DFT results

When CrTiO4 (P2/c) is calculated with PBE, the unit cell volume is 119.9 Å³ and the number of atoms in the cell is 12.
We ran PBEsol on HfPt7 intermetallic (I4/mmm, no. 139) and found that its unit cell volume is 246.6 Å³ and its number of atoms in the cell is 16.